monoclinic Ta2NbCN2 in Pm by MS-PBEl → volume of the conventional unit cell (Z = 1) 69.99 Å³, volume per atom 11.67 Å³
orthorhombic AuCu2Sn in Amm2 by PET-OMat-S (machine-learned potential) → volume of the conventional unit cell (16 atoms) 263.4 Å³, volume per atom 16.46 Å³
Mn3Cu2IrSi6 in C2/m by r2SCAN → volume of the conventional unit cell 274.9 Å³, number of atoms in the cell 24
triclinic Mn6O7F5 in P1 by r2SCAN+U → volume of the conventional unit cell (Z = 1) 190.3 Å³
MgZn3SeSTe2 in C2 by r2SCAN → volume of the conventional unit cell 819.6 Å³, number of atoms in the cell 32, volume per atom 25.61 Å³
La3AlC in Pm-3m by PBEsol → volume of the conventional unit cell 137.5 Å³, number of formula units Z 1
rhombohedral K2SrCr2O8 in R-3m by r2SCAN → volume of the conventional unit cell (hexagonal axes) 580.2 Å³, number of formula units Z 3, volume per atom 14.88 Å³
TiRhAl2 in P4mm by AM05 → volume of the conventional unit cell (4 atoms) 58.52 Å³
tetragonal TlLaOF2 in P4/nmm by vdW-DF-cx → volume of the conventional unit cell 184.0 Å³, number of formula units Z 2
cubic HfNbCr4 in F-43m by HSE06 → volume of the conventional unit cell (Z = 4) 334.9 Å³, volume per atom 13.95 Å³
rhombohedral SrAu6F8 in R-3 by r2SCAN → volume of the conventional unit cell (hexagonal axes, 45 atoms) 715.0 Å³, volume per atom 15.89 Å³
tetragonal CuZnO2 in P4mm by rVV10 → volume of the conventional unit cell (Z = 1) 49.86 Å³
tetragonal Cs2HgF4 in I4/mmm by r2SCAN → volume of the conventional unit cell 313.2 Å³, number of formula units Z 2
PdPtCu2 in Cmmm by r2SCAN → volume of the conventional unit cell (8 atoms) 106.8 Å³, volume per atom 13.35 Å³
cubic Mg3ZnTe4 in P-43m by r2SCAN → volume of the conventional unit cell 259.5 Å³, number of formula units Z 1
cubic Ga4SbP3 in P-43m by PBEsol+D3(BJ)-ATM → volume of the conventional unit cell (8 atoms) 171.9 Å³, volume per atom 21.49 Å³